Task: estimate the PET-MAD-S 1.6 (machine-learned potential) result for Y2Se3 (C2/c).
Answer: lowest optical phonon at the zone centre (negative if imaginary) 53.51 cm⁻¹, mean lattice thermal conductivity at 300 K 2.920 W/(m K) and mean lattice thermal conductivity at 300 K with a single isotope of each element 2.960 W/(m K)

Q: What does MACE-MPA-0 (machine-learned potential) give for tetragonal InLi2Pt (P4/mmm, tetragonal)?
A: The lowest optical phonon at the zone centre (negative if imaginary) is 81.40 cm⁻¹.